DFT results

When Ni4IrPd in P4/mmm is calculated with r²SCAN, the (ρλ)_max (worst transport axis) is 9.50 ×10⁻¹⁶ Ω m² and the spin polarisation of the current is 20 %. When Zr4SiCN4(01-12) surface in R3m is calculated with r²SCAN, the surface energy per unit area is 2.2 J m⁻². When BaNiF5 in Immm is calculated with r2SCAN+U, the distance to the convex hull is 31 meV per atom and the crystallographic density D_x is 5.14 g/cm³. When WTiSn2Se8 in C2/m (biaxially strained by +1% in the (001) plane) is calculated with HSE06, the calculated E_gap is 0.0 eV. We ran r²SCAN on TaNb2Ir3 in P4/mmm and found that its σ_abs/V for a small spherical nanoparticle in water at λ = 400–700 nm is 8.0 μm²/μm³ and its σ_abs/V for a small spherical nanoparticle in water at λ = 700–1350 nm is 7.3 μm²/μm³. We ran r²SCAN on SrCu7Zn5 in Imm2 and found that its Zn–Zn nearest-neighbor distance is 2.42 Å, its Cu–Cu nearest-neighbor distance is 2.48 Å, its nearest-neighbour Cu–Zn distance is 2.49 Å and its nearest-neighbour Sr–Cu distance is 3.12 Å. When GdMoC2 in Pnma is calculated with r²SCAN, the magnetization M is 0.0 μB per atom. When CrPt2Cd in P4/mmm is calculated with PBEsol+DMFT, the maximum long-time d-shell magnetic moment in the paramagnetic phase is 3.461 μ_B and the largest equal-time local magnetic moment of any d shell is 3.711 μ_B.